Computed values

Q: What does r2SCAN+rVV10 give for RbSc8Cl8 (R-3m)?
A: The mean surface energy of the equilibrium shape is 0.36 J/m², the share of the equilibrium shape on its main form of face is 47 %, the flatness of the equilibrium shape is 2.31, the elongation of the equilibrium shape is 1 and the formation energy of a 5 nm particle is -1.625 eV per atom.

Q: What does r2SCAN+rVV10 give for trigonal B4 Cd2 Zr3 (P-3m1) (face: (0 0 1))?
A: The mean surface energy of the equilibrium shape is 1.82 J/m², the share of the equilibrium shape on its main form of face is 40 %, the flatness of the equilibrium shape is 1.84, the elongation of the equilibrium shape is 1, the sphericity of the equilibrium shape is 0.88 and the formation energy of a 5 nm particle is -0.532 eV per atom.

Task: estimate the PBEsol result for cubic Ge6 La3 Pd20 (Fm-3m).
Answer: mean surface energy of the equilibrium shape 1.34 J/m², flatness of the equilibrium shape 1, elongation of the equilibrium shape 1, sphericity of the equilibrium shape 0.95 and formation energy of a 5 nm particle -0.502 eV per atom

Q: What does r2SCAN+rVV10 give for tetragonal Ca1 Cl4 Cs2 (I4/mmm)?
A: The mean surface energy of the equilibrium shape is 0.22 J/m², the share of the equilibrium shape on its main form of face is 46 %, the flatness of the equilibrium shape is 1.612, the elongation of the equilibrium shape is 1 and the formation energy of a 5 nm particle is -2.515 eV per atom.